Computed values

## CoCrP2 (P21/m), (010) surface, 6.1 Å film
PBEsol+DMFT results
largest lasting moment of a d shell in the paramagnet: 1.634 μB
largest instantaneous moment of a d shell: 2.498 μB

## La2Mn17 (R-3m)
PBEsol+DMFT results
largest lasting moment of a d shell in the paramagnet: 1.808 μB
largest instantaneous moment of a d shell: 2.668 μB
mass enhancement of the quasiparticles: 2.816

## orthorhombic MoIrGeSi (Cmmm)
PBEsol+DMFT results
largest lasting moment of a d shell in the paramagnet: 0.119 μB
largest instantaneous moment of a d shell: 1.720 μB
mass enhancement of the quasiparticles: 1.075

## hexagonal FeO (P63mc), using the CoO cell parameters
PBEsol+DMFT results
largest lasting moment of a d shell in the paramagnet: 3.686 μB
largest instantaneous moment of a d shell: 3.731 μB

## orthorhombic Cr2InB2 (Cmmm)
PBEsol+DMFT results
largest lasting moment of a d shell in the paramagnet: 0.409 μB
largest instantaneous moment of a d shell: 1.959 μB
mass enhancement of the quasiparticles: 1.401

## rhombohedral CrZrCN (R3m), Hf-for-Zr substitution, Hf doping level: 14.3%
PBEsol+DMFT results
remark: not the ground state
largest lasting moment of a d shell in the paramagnet: 2.602 μB
largest instantaneous moment of a d shell: 2.957 μB

## tetragonal IrPtPd4Au2 (I4/mmm)
PBEsol+DMFT results
largest lasting moment of a d shell in the paramagnet: 0.052 μB
largest instantaneous moment of a d shell: 0.737 μB
mass enhancement of the quasiparticles: 1.045

## tetragonal Pt2Ni3 (I4/mmm)
PBEsol+DMFT results
largest lasting moment of a d shell in the paramagnet: 0.451 μB
largest instantaneous moment of a d shell: 1.060 μB

## orthorhombic VAu2 (Cmcm)
PBEsol+DMFT results
largest lasting moment of a d shell in the paramagnet: 2.377 μB
largest instantaneous moment of a d shell: 2.825 μB

## trigonal PbRu2S6 (P-31m), 6 GPa
PBEsol+DMFT results
largest lasting moment of a d shell in the paramagnet: 0.000 μB
largest instantaneous moment of a d shell: 1.356 μB

## TaWIr3Co3 (Amm2)
PBEsol+DMFT results
largest lasting moment of a d shell in the paramagnet: 0.312 μB
largest instantaneous moment of a d shell: 1.493 μB
mass enhancement of the quasiparticles: 1.466

## orthorhombic FeSn (Cmmm)
PBEsol+DMFT results
largest lasting moment of a d shell in the paramagnet: 1.585 μB
largest instantaneous moment of a d shell: 2.204 μB
mass enhancement of the quasiparticles: 3.916

## rhombohedral V6C3O (R3)
PBEsol+DMFT results
largest lasting moment of a d shell in the paramagnet: 0.171 μB
largest instantaneous moment of a d shell: 1.805 μB
mass enhancement of the quasiparticles: 1.288

## orthorhombic FeZn5Cd (Ama2)
PBEsol+DMFT results
largest lasting moment of a d shell in the paramagnet: 0.749 μB
largest instantaneous moment of a d shell: 1.796 μB
mass enhancement of the quasiparticles: 1.718

## hexagonal CuCoS2 (P63/mmc)
PBEsol+DMFT results
largest lasting moment of a d shell in the paramagnet: 0.024 μB
largest instantaneous moment of a d shell: 1.255 μB

## orthorhombic LaMnIrP2 (F222)
PBEsol+DMFT results
largest lasting moment of a d shell in the paramagnet: 0.358 μB
largest instantaneous moment of a d shell: 1.893 μB
mass enhancement of the quasiparticles: 1.220